First-principles data

[r²SCAN+U+rVV10] orthorhombic MnLiRb2Cl5 in Cmc2_1, #36: d_NN(Li–Cl) = 2.24 Å, d_NN(Mn–Cl) = 2.43 Å, d_NN(Rb–Cl) = 3.15 Å
[r²SCAN+rVV10] triclinic Tc2La10Br15 in P-1, #2: d_NN(La–Tc) = 2.42 Å, d_NN(La–Br) = 3.01 Å
[r2SCAN] La3Al2Sn2 in Immm: NN Al–Al separation = 2.52 Å, d_NN(Al–Sn) = 2.71 Å, d_NN(La–Sn) = 3.33 Å, d_NN(La–Al) = 3.38 Å
[r²SCAN+rVV10] rhombohedral CdSe in R3m, #160: d_NN(Cd–Se) = 2.64 Å
[r²SCAN+rVV10] orthorhombic CuTl2LiTe2 in Ibam, #72: d_NN(Cu–Te) = 2.69 Å, d_NN(Li–Te) = 2.79 Å, d_NN(Tl–Te) = 3.34 Å
[r2SCAN] rhombohedral Mo2Ra3O6N2 in R-3m, #166: d_NN(Mo–N) = 1.72 Å, d_NN(Mo–O) = 1.83 Å, d_NN(Ra–N) = 2.78 Å, d_NN(Ra–O) = 2.86 Å
[r²SCAN+rVV10] orthorhombic NiBa2As3 in Fmmm, #69: d_NN(Ni–As) = 2.25 Å, d_NN(Ba–As) = 3.33 Å
[r2SCAN] BaIrInSn in R3m: d_NN(Ir–Sn) = 2.72 Å, d_NN(Ir–In) = 2.82 Å, d_NN(Ba–Ir) = 3.32 Å